Computed values

GeO2 (Fm-3m, cubic) was studied in LDA, where its conventional cell volume (12 atoms) equals 108.5 Å³.

Rh2AuZn3 (Cmmm, orthorhombic) was studied in HSE06, where its conventional cell volume equals 168.9 Å³ and its number of formula units Z equals 2.

Within HSE06+D3, HRhS2 (Pmn21, orthorhombic) is found to have a conventional cell volume (8 atoms) of 126.2 Å³ and a volume per atom of 15.78 Å³.

Within r²SCAN, Mn3P (I4mm, tetragonal) is found to have a conventional cell volume (8 atoms) of 102.7 Å³.

ScKTe2 (R3m) was studied in PBEsol, where its conventional cell volume (hexagonal axes, Z = 3) equals 415.1 Å³.

Within PET-OMat-S (machine-learned potential), Al6In2N (Fm-3m, cubic) is found to have a conventional cell volume of 626.9 Å³ and a number of atoms in the cell of 36.

Within PBE+D3(BJ), TiTe2 (C2/m, monoclinic) is found to have a conventional cell volume of 150.7 Å³, a number of formula units Z of 2 and a volume per atom of 25.12 Å³.

Within PBE, tetragonal perovskite PbTiO3 (remark: doubtful: it relaxed to a cell whose proportions differ from the given one's by over 8%) is found to have a conventional cell volume of 70.43 Å³, a number of atoms in the cell of 5 and a volume per atom of 14.09 Å³.

NaScHfO4 (Pmc21, orthorhombic) was studied in r²SCAN, where its conventional cell volume equals 337.7 Å³, its number of atoms in the cell equals 28 and its volume per atom equals 12.06 Å³.

Within WC, V4AgCuC2 (P-6m2, hexagonal) is found to have a conventional cell volume of 94.41 Å³ and a number of formula units Z of 1.

Within PET-OMat-S (machine-learned potential), Sn2Si3 (Cm, monoclinic) is found to have a conventional cell volume of 518.8 Å³ and a number of formula units Z of 4.

Zn6S2Te3Se (P1, triclinic) was studied in HSE06, where its conventional cell volume equals 296.3 Å³ and its number of formula units Z equals 1.

Within PBEsol, UPtIn (P-62m) is found to have a conventional cell volume of 188.4 Å³ and a number of atoms in the cell of 9.

PdPtSi2 (Pmc21) was studied in PBE, where its conventional cell volume (Z = 2) equals 121.7 Å³.

Ti2Cu2Al (P42/mnm, tetragonal) was studied in r²SCAN, where its conventional cell volume (20 atoms) equals 290.0 Å³.

GeSi5 (R32, rhombohedral) was studied in GAM, where its conventional cell volume (hexagonal axes) equals 738.1 Å³, its number of atoms in the cell equals 36 and its volume per atom equals 20.50 Å³.

Ba3Nb2SnO9 (P-3m1, trigonal) was studied in PBEsol, where its conventional cell volume (Z = 1) equals 205.9 Å³.

InGa5P6 (Cm, monoclinic) was studied in MACE-MPA-0 (machine-learned potential), where its conventional cell volume equals 524.1 Å³ and its number of formula units Z equals 2.

Al2TiO5 (C2/c, monoclinic) was studied in HSE06, where its conventional cell volume equals 298.6 Å³ and its number of formula units Z equals 4.

Within WC, NiSi2 (P4/mmm) is found to have a conventional cell volume (Z = 1) of 39.16 Å³.

Within PBE+D3(BJ), Bi2S3 (R-3m, rhombohedral) is found to have a conventional cell volume (hexagonal axes, 15 atoms) of 381.2 Å³ and a volume per atom of 25.41 Å³.

Within TM, WMoPt2 (Pmm2, orthorhombic) is found to have a conventional cell volume of 60.30 Å³, a number of formula units Z of 1 and a volume per atom of 15.08 Å³.

In2Ga2STe3 (P3m1) was studied in HSE06+D3(BJ), where its conventional cell volume (8 atoms) equals 232.8 Å³ and its volume per atom equals 29.10 Å³.

Within r²SCAN+rVV10, SrAg2GeSe4 (Pmn21, orthorhombic) is found to have a conventional cell volume (Z = 2) of 430.4 Å³.

Within r²SCAN, Nb3N4 (Cmcm, orthorhombic) is found to have a conventional cell volume (28 atoms) of 304.9 Å³.

CsErS2 (R-3m, rhombohedral) was studied in PET-OMat-S (machine-learned potential), where its conventional cell volume (hexagonal axes) equals 346.3 Å³ and its number of atoms in the cell equals 12.

PSI (P3m1) was studied in r²SCAN+D3(BJ), where its conventional cell volume equals 73.53 Å³ and its number of formula units Z equals 1.

Within r²SCAN+rVV10, SrCeCuSe2S (Cmcm, orthorhombic) is found to have a conventional cell volume of 585.1 Å³, a number of atoms in the cell of 24 and a volume per atom of 24.38 Å³.

Within HSE12, InN (P63/mmc) is found to have a conventional cell volume (Z = 2) of 50.81 Å³ and a volume per atom of 12.70 Å³.

Na2SnCd2Te4 (C2/m) was studied in r²SCAN, where its conventional cell volume (Z = 2) equals 586.2 Å³.

NaTl2O2F3 (Pmmn, orthorhombic) was studied in PBE, where its conventional cell volume (Z = 2) equals 244.0 Å³ and its volume per atom equals 15.25 Å³.

Within HSE06, NiPt3Cu8 (P-3m1, trigonal) is found to have a conventional cell volume of 153.5 Å³, a number of formula units Z of 1 and a volume per atom of 12.79 Å³.